Ti3Mn3Cr2 (R-3m); PBEsol; unit cell volume (hexagonal axes) 293.5 Å³; number of formula units Z 3; volume per atom 12.23 Å³
fcc Pd; SevenNet-l3i5 (machine-learned potential); unit cell volume 61.85 Å³; number of atoms in the cell 4
AlHSiO4 (P2/m); PBE; cell volume 52.36 Å³; number of formula units Z 1
half-Heusler YNiBi (F-43m); PET-OMat-S (machine-learned potential); unit cell volume 273.1 Å³; number of formula units Z 4
Ni5ZnAl2 (Pbam); r2SCAN+rVV10; cell volume V 178.7 Å³; number of atoms in the cell 16
Pb2SnTiO6 (P4mm); PET-MAD-S 1.6 (machine-learned potential); unit cell volume (10 atoms) 132.5 Å³; volume per atom 13.25 Å³
RbNaMgCdBi2 (Pmm2); HSE06; unit cell volume 206.1 Å³; number of formula units Z 1
Ba3Th2PuN6 (C2/m); r²SCAN; unit cell volume 462.7 Å³; number of atoms in the cell 24; volume per atom 19.28 Å³